Task: estimate the GGA-PBE result for Sr$_{2}$IrSi$_{5}$ [Amm2].
Answer: crystallographic density D$_{x}$ 5.24 g cm⁻³, E$_{hull}$ (compound itself excluded from the hull) 7 meV atom⁻¹, E$_{coh}$ 4.68 eV/atom and electronic density of states at the Fermi level N(E$_{F}$) 0.39 per eV per atom

Task: estimate the GGA-PBE result for CoO$_{2}$H [Pnnm].
Answer: net magnetic moment μ 0.0 Bohr magnetons per atom

Task: estimate the r²SCAN result for monoclinic AlNbO$_{4}$ [C2/m].
Answer: wavenumber of the strongest IR band 500 1/cm, band strength A of the most intense infrared absorption 1704 km/mol per formula unit, total integrated infrared absorption intensity per unit volume 104.15 km/mol per Å³, IR intensity ratio I$_{max}$/ΣI 23 % and frequency of the highest optical mode at q = 0 neglecting LO–TO splitting 934 1/cm

Q: What does r²SCAN+D4 give for PbFCl-type ZrOS?
A: The crystallographic density D$_{x}$ is 5.63 g cm⁻³ and the E$_{hull}$ (compound itself excluded from the hull) is 20 meV atom⁻¹.
In the lab, ZrOS (phase not stated) shows a density of 4.87 g/cm³.

Q: What does PBEsol with the coupling to phonons give for Th2ZnSi3 [P-6m2]?
A: The electronic heat capacity coefficient γ$_{el}$ is 10.61 mJ/(mol K²).

Task: estimate the r²SCAN with independent particles and G0W0's gap, where absorption reaches 1 per μm result for InNbO4 [P2/c] (remark: by direct transitions alone, 0.17 eV above the indirect gap).
Answer: E(α = 1 μm⁻¹) 5.17 eV

Task: estimate the an optimally tuned hybrid (PBE-based) result for KTh2V3O12 [C2/c].
Answer: tuned short-range exact-exchange admixture 21.7 % and spread of the Wannier function used for tuning 1.08 Å²

Q: What does MACE-MPA-0 (machine-learned potential) give for Hf$_{3}$Zr$_{2}$O$_{10}$ [I4/mmm] (under biaxial strain of +1.5% in the (001) plane)?
A: The volume per atom is 11 Å3/atom.